Computed values

## Pd2Ir2S5 (Pna21)
r2SCAN+rVV10 results
conventional cell volume: 611.6 Å³
number of formula units Z: 4

## Cu2MgO4 (Imma)
DFT-r2SCAN results
cell volume (Z = 4): 279.2 Å³
volume per atom: 9.970 Å³